Formula	Space group	Method	Result
Ti8MoBi2	C2/m	r²SCAN	elastic constant C11 141 GPa; elastic constant C12 63.1 GPa; elastic constant C13 55.6 GPa; elastic constant C22 190 GPa; elastic constant C23 81.6 GPa; elastic constant C33 173 GPa
Bi2O3	P-421c	r²SCAN	elastic constant C11 73.2 GPa; elastic constant C12 18.8 GPa; elastic constant C13 13.8 GPa; elastic constant C33 74.9 GPa; elastic constant C44 30.9 GPa; elastic constant C66 30.8 GPa